| crystal | symmetry | case | method | remark | result | experiment |
|---|---|---|---|---|---|---|
| AgNpI6 | C2/m | - | HSE | - | theoretical E_g 0.45 eV | - |
| ZrF4 | P42/m | at 600 K | r²SCAN | - | median mean free path of heat-carrying phonons 9.9 nm; κ-weighted median phonon speed 3.8 km s⁻¹; median lifetime of heat-carrying phonons 2.2 ps | - |
| rhombohedral GeSb₂Te₄ | No. 160 | - | r²SCAN+rVV10 | - | theoretical smallest valence-to-conduction band separation at the same k-point 0.32 eV; theoretical electronic band gap E_g with SOC included 0.00 eV | - |
| trigonal Ba₂FeNbO₆ (barium iron niobium oxide) | No. 164 | - | r²SCAN+U | - | per-atom electron population of the occupied O(2p) states 5.1; occupied O 2p band center relative to the valence band maximum -2.18 eV | - |
| amorphous O-In-Ga-Zn (14.3 at.% In, 14.3 at.% Ga and 14.3 at.% Zn, balance O) | - | Cu atom occupying an In site | HSE | this method missed its lab check; a learned potential made the glass | standard deviation of the site distribution of vertical levels for the 0 to -1 transition, referenced to the valence band top 0.37 eV; standard deviation of the site distribution of vertical levels for the -1 to 0 transition, referenced to the valence band top 0.12 eV; standard deviation of the site distribution of vertical levels for the -2 to -1 transition, referenced to the valence band top 0.53 eV | - |
| tetragonal Hf₂ZrGe₂ (hafnium zirconium germanide) | No. 127 | in the Hf₂VGe₂ lattice | GGA-PBEsol | - | N(E) within ~0.2 eV of E_F 0.707 states/eV per atom; polycrystalline shear modulus in the Voigt-Reuss-Hill approximation 115.2 GPa; polycrystalline Young's modulus (Hill) 291.3 GPa; elastic stiffness constant C11 401.1 GPa; elastic stiffness constant C12 148.3 GPa; elastic stiffness constant C13 131.8 GPa | - |
| V2ZnN | P63/mmc | - | GGA-PBEsol | - | heat of formation -0.78 eV per atom | - |
| orthorhombic RbAgH₂Br₄ | No. 23 | - | r²SCAN+D3(BJ) | - | cell volume per atom 26.9 Å3/atom | - |
| orthorhombic Y₂Se₂S | No. 63 | - | HSE06 + SOC | - | Seebeck coefficient α at 600 K without doping -48 μV/K; Seebeck coefficient α at 900 K without doping -70 μV/K | - |
| tetragonal Mg₂Ir₄In₂B (magnesium iridium indium boride) | No. 139 | - | r²SCAN | - | absolute value of eQV_zz/h at the indium nucleus 102 MHz; highest NQR transition frequency for In 17.0 MHz; V_zz at the B nucleus 2.19 ×10²¹ V/m²; η of the EFG at B 0.00; absolute value of eQV_zz/h at the boron nucleus 2.15 MHz; highest NQR transition frequency for B 1.07 MHz | - |
| tetragonal Rb₃AmF₈ (rubidium americium fluoride) | No. 139 | - | r²SCAN shifted to the HSE06 gap | - | theoretical offset of the absorption onset above the band gap 0.68 eV; direct optical absorption onset E_onset at 10 μm⁻¹ 3.42 eV; optical absorption coefficient for vertical transitions at a wavelength of 589 nm 0.00 per μm; ideal solar cell efficiency for a 0.5 μm thick absorber with direct absorption only 2.9 % | - |
| Ni(001)/SiO₂(001) (α-cristobalite type) stack | - | - | r²SCAN+rVV10 with HSE06 band edges | - | barrier height Φ_Bn 3.33 eV | Ni on SiO2 (amorphous): Schottky barrier for electrons = 3.7 eV (film, zero oxide field, internal photoemission) |